DFT results

Crystal & Space group & Theory & Cell volume (24 atoms) [Å³] & Volume per atom [Å³] \\
\hline
Cd2SeSO8 & Amm2 & DFT (PBE) & 348.9 & 14.54 \\